When In<sub>2</sub>CuAg (Pm, monoclinic) is calculated with HISS, the cell volume (4 atoms) is 78.04 Å³.
When Sr<sub>4</sub>ScRh<sub>2</sub>O<sub>9</sub> (P321, trigonal) is calculated with r2SCAN meta-GGA, the cell volume is 653.3 Å³ and the number of atoms in the cell is 48.